Calculated properties

When Ca2MnNpO6 (calcium manganese neptunium oxide) (R-3, #148) is calculated with r²SCAN+U, the Mn 3d orbital occupancy per atom is 5.1, the band center ε_3d − E_VBM of occupied Mn states is -2.83 eV, the Np 6d orbital occupancy per atom is 1.7, the band center ε_6d − E_VBM of occupied Np states is -4.73 eV, the Np 5f orbital occupancy per atom is 3.6 and the band center ε_5f − E_VBM of occupied Np states is -2.64 eV. We ran r²SCAN+rVV10 on Sb2SeS2 (R-3m, #166) and found that its Sb 5s orbital occupancy per atom is 1.9, its band center ε_5s − E_VBM of occupied Sb states is -8.41 eV, its Sb 5p orbital occupancy per atom is 2.4, its Se 4p orbital occupancy per atom is 4.6, its band center ε_4p − E_VBM of occupied Se states is -2.89 eV and its S 3p orbital occupancy per atom is 4.5. When long-period superstructure ε-Cu3Sn is calculated with r2SCAN, the Cu 3d orbital occupancy per atom is 9.8, the barycentre of the filled part of the Cu 3d band referenced to the Fermi energy is -3.34 eV, the Sn 5s orbital occupancy per atom is 1.5, the barycentre of the filled part of the Sn 5s band referenced to the Fermi energy is -8.08 eV, the Sn 5p orbital occupancy per atom is 3.4 and the barycentre of the filled part of the Sn 5p band referenced to the Fermi energy is -4.00 eV. We ran r2SCAN on Pd2AgAs (P4/mmm) and found that its As 4p orbital occupancy per atom is 3.3 and its barycentre of the filled part of the As 4p band referenced to the Fermi energy is -4.59 eV. We ran r2SCAN on lead zirconium oxide (Pnma, #62) and found that its Pb 6s orbital occupancy per atom is 1.9, its band center ε_6s − E_VBM of occupied Pb states is -5.74 eV, its Pb 6p orbital occupancy per atom is 0.9, its band center ε_6p − E_VBM of occupied Pb states is -3.24 eV, its Zr 4d orbital occupancy per atom is 1.8 and its band center ε_4d − E_VBM of occupied Zr states is -3.47 eV. We ran r2SCAN on CaSnF4 (P4/mmm) and found that its Sn 5s orbital occupancy per atom is 1.9, its band center ε_5s − E_VBM of occupied Sn states is -3.36 eV, its Sn 5p orbital occupancy per atom is 0.7, its band center ε_5p − E_VBM of occupied Sn states is -4.82 eV, its F 2p orbital occupancy per atom is 5.7 and its band center ε_2p − E_VBM of occupied F states is -4.05 eV. When LiAc2BiO6 (lithium actinium bismuth oxide) (P21/c, #14) is calculated with r2SCAN, the Ac 5f orbital occupancy per atom is 0.4, the band center ε_5f − E_VBM of occupied Ac states is -1.69 eV, the O 2p orbital occupancy per atom is 4.9 and the band center ε_2p − E_VBM of occupied O states is -1.46 eV. We ran r2SCAN on La2Mo3O12 (P-421m) and found that its O 2p orbital occupancy per atom is 4.7 and its band center ε_2p − E_VBM of occupied O states is -1.62 eV.